DFT results

Calculations on ordered RuAl0.75Ga0.25 (Im-3m, no. 229) with r²SCAN yield a calculated electronic band gap of 0.00 eV.
With r²SCAN+rVV10 with HSE06 band edges, we obtain for Fd-3m TiW(100) [bcc (100)] on P42/mnm SnO2(100) (remark: this method failed a lab check: a barrier's change between two metals on one substrate) a φ_Bn of -0.718 eV and a φ_Bp of 3.57 eV.